First-principles data

According to DFT (r2SCAN), Ag<sub>2</sub>Ga<sub>3</sub>Al<sub>3</sub> (space group C2/m) has an interband contribution to ε<sub>2</sub> at 3 eV of 10 and an interband contribution to ε<sub>2</sub> at 5 eV of 2.4.
According to r2SCAN+rVV10 with HSE06 band edges, a chlorine-for-oxygen substitution in C<sub>10</sub>H<sub>6</sub>N<sub>2</sub>O<sub>4</sub> (space group P-1) (2i site at (0.29, 0.43, 0.92), in equilibrium with the host's decomposition products) has a formation energy (charge +1, Fermi level at VBM) of 0.16 eV, a formation energy (charge 0, Fermi level at VBM) of 0.82 eV and a formation energy (charge -1, Fermi level at VBM) of 3.56 eV.